Task: estimate the MACE-MPA-0 (machine-learned potential) result for ZrPtSi2 (Pmn21).
Answer: cell volume (Z = 2) 125.7 Å³

Task: estimate the r²SCANh result for cubic Laves phase LuAl2 (Fd-3m).
Answer: unit cell volume (24 atoms) 458.2 Å³

Task: estimate the r2SCAN meta-GGA result for Ag4Zn2InGa (Cmmm).
Answer: unit cell volume 272.6 Å³, number of formula units Z 2 and volume per atom 17.04 Å³

Q: What does HSE06 hybrid DFT give for Li2SrP4O12 (C2)?
A: The cell volume (Z = 2) is 516.4 Å³.

Q: What does MACE-MPA-0+D3(BJ) (machine-learned potential) give for TiO2 (P3121)?
A: The unit-cell volume is 167.9 Å³ and the number of atoms in the cell is 9.

Task: estimate the r2SCAN meta-GGA result for Ge3Mo4N3 (P63/mcm).
Answer: volume of the unit cell 531.6 Å³, number of formula units Z 4 and volume per atom 13.29 Å³

Q: What does HSEsol give for AlGe2Si2As (P3m1)?
A: The unit cell volume is 258.2 Å³, the number of formula units Z is 2 and the volume per atom is 21.52 Å³.

Q: What does DFT (PBEsol) give for ZrTiSi2 (P21/m)?
A: The cell volume V is 127.9 Å³ and the number of formula units Z is 2.

Task: estimate the HSE06 hybrid DFT result for CsRbAgP (Ama2).
Answer: unit cell volume (16 atoms) 542.3 Å³

Q: What does HSE06 hybrid DFT give for Bi2O3 (R-3c)?
A: The unit-cell volume (hexagonal axes, 30 atoms) is 488.3 Å³.

Q: What does DFT (PBEsol) give for CoAgCu (Imm2)?
A: The volume of the conventional unit cell is 77.54 Å³ and the number of atoms in the cell is 6.

Task: estimate the PET-OMAD-S (machine-learned potential) result for HfC (P63/mmc).
Answer: unit-cell volume 58.60 Å³ and number of formula units Z 2

Q: What does r2SCAN meta-GGA give for ScZr2FeCu2Al3 (Amm2)?
A: The cell volume V (18 atoms) is 297.5 Å³ and the volume per atom is 16.53 Å³.

Q: What does r2SCAN meta-GGA give for Ta4NiGe (P4/mcc)?
A: The unit cell volume (12 atoms) is 193.7 Å³.

Q: What does HSE06+D3(BJ) give for Mo2Re2S5Te3 (Pm)?
A: The conventional cell volume is 223.9 Å³ and the number of formula units Z is 1.

Task: estimate the HSE06 hybrid DFT result for Au2ZnGeS4 (Pmn21).
Answer: unit cell volume 361.0 Å³ and number of formula units Z 2